Calculated properties

* Cu2InAlTe4 [I-42m], holes: HSE06 + spin-orbit coupling largest ratio of power factor to scattering time at 900 K with a thermopower of at least 100 μV/K in magnitude 34 ×10¹⁰ W/(m K² s)
* AgGaTeSe [#9], holes: r2SCAN + spin-orbit coupling (remark: The undoped crystal's own electrons and holes change the coefficient by 10 μV/K or more up to 10¹⁸ per cm³ at 900 K, and the second set's often at heavier doping and lower temperature too. Those values hang on the gap, and on giving electrons and holes the same relaxation time. r2SCAN usually makes a gap too narrow. HSE06 gives these bands a gap of 1.20 eV) maximum PF/τ at 300 K 7.3 ×10¹⁰ W/(m K² s), maximum PF/τ at 600 K 22 ×10¹⁰ W/(m K² s), maximum PF/τ at 900 K 35 ×10¹⁰ W/(m K² s)
* Ca₄AsNSe [#107], electrons: HSE06 + spin-orbit coupling maximum PF/τ at 300 K 3.0 ×10¹⁰ W/(m K² s), maximum PF/τ at 600 K 9.8 ×10¹⁰ W/(m K² s), maximum PF/τ at 900 K 20 ×10¹⁰ W/(m K² s)
* RbClO₄ [#62], holes: r2SCAN + spin-orbit coupling (remark: The holes are so heavy that they may hop rather than move in bands, which the calculation assumes) maximum PF/τ at 300 K 6.1 ×10¹⁰ W/(m K² s), maximum PF/τ at 900 K 5.1 ×10¹⁰ W/(m K² s)
* Ba₂CaWO₆ [#12], electrons: r2SCAN + spin-orbit coupling maximum PF/τ at 300 K 16 ×10¹⁰ W/(m K² s), maximum PF/τ at 600 K 41 ×10¹⁰ W/(m K² s), maximum PF/τ at 900 K 58 ×10¹⁰ W/(m K² s)
* CdSnP₂ chalcopyrite, electrons: HSE06 + spin-orbit coupling largest ratio of power factor to scattering time at 600 K with a thermopower of at least 100 μV/K in magnitude 3.2 ×10¹⁰ W/(m K² s), largest ratio of power factor to scattering time at 900 K with a thermopower of at least 100 μV/K in magnitude 6.6 ×10¹⁰ W/(m K² s)
* Ag₆GeO₄(SO₄) [#141], electrons: r2SCAN + spin-orbit coupling (remark: The undoped crystal's own electrons and holes change the coefficient by 10 μV/K or more up to 10¹⁹ per cm³ at 300 K, up to 10²⁰ at 600 K and up to 10²⁰ at 900 K, and the second set's often at heavier doping and lower temperature too. Those values hang on the gap, and on giving electrons and holes the same relaxation time. r2SCAN can close a real gap. HSE06 gives these bands a gap of 0.78 eV) maximum PF/τ at 300 K 2.9 ×10¹⁰ W/(m K² s), maximum PF/τ at 900 K 15 ×10¹⁰ W/(m K² s)
* Pd₃Bi₂S₂ [#12], electrons: HSE06 + spin-orbit coupling maximum PF/τ at 300 K 0.45 ×10¹⁰ W/(m K² s), maximum PF/τ at 600 K 1.5 ×10¹⁰ W/(m K² s), maximum PF/τ at 900 K 2.6 ×10¹⁰ W/(m K² s)